Simulation summary

Within HSE, Hf3ZrNi4Ga2BiSb (C2) is found to have an alloy formation enthalpy from the C2 parent compounds Hf₃ZrNi₄Ga₂Sb₂ and Hf₃ZrNi₄Ga₂Bi₂ of 1.843 meV per atom.